Crystal  Space group  System  Theory  Remark  Static dielectric constant  experiment
rhombohedral ScLaO3  R-3, No. 148  on the lattice of LaLuO3  DFT (PBEsol)  -  35.3  unstrained ScLaO3 (Pnma): static permittivity 30 (298 K)
monoclinic VAlO3  P21/m, No. 11  -  r2SCAN+U and HSE06  -  8.3  -
Cs2KAlCl6  Fm-3m  -  DFT (PBEsol)  -  8.5  -
Tl2SiS3  C2/m  -  DFT (PBEsol)  -  22.3  -
monoclinic TaTiZn2SrN5  Cc, No. 9  -  HSE06 hybrid DFT  -  11.5  -
tetragonal Cs2SeCl4Br2  I4/mmm, No. 139  +3% biaxial strain in the (001) plane, other dimensions held  r2SCAN meta-GGA  -  7.4  -
tetragonal CdNaKSe2  I-4m2, No. 119  -  r2SCAN+D3(BJ)  -  13.3  -
orthorhombic TaYN2O  Ima2, No. 46  -  DFT (PBEsol)  -  146.1  -
monoclinic K4H2ClBr  P2/m, No. 10  at 2 GPa  DFT (PBEsol)  -  5.7  -
monoclinic CaSb2O6  C2/m, No. 12  -  DFT (PBEsol)  -  10.8  -
tetragonal Sr4Sb2O  I4mm, No. 107  +2.4% biaxial strain in the (001) plane, other dimensions held  DFT (PBEsol)  doubtful  27.3  -
orthorhombic KBr  Cmcm, No. 63  -  r2SCAN meta-GGA  -  3.7  KBr (B1, Fm-3m): static permittivity 4.9 (100 Hz to 10 GHz)
Na2SiO3  Cmc21  -  r2SCAN meta-GGA  -  5.2  -
hexagonal Sr3BO3P  P63/mmc, No. 194  -  r2SCAN meta-GGA  -  11.9  -
orthorhombic Zn5Te4S  Imm2, No. 44  -  r2SCAN and r2SCAN+rVV10  -  10.3  -
monoclinic SrCs2Ge2Se2S2  C2/m, No. 12  on the lattice of Cs2SrSn2Se2S2  DFT (PBEsol)  doubtful  14.7  -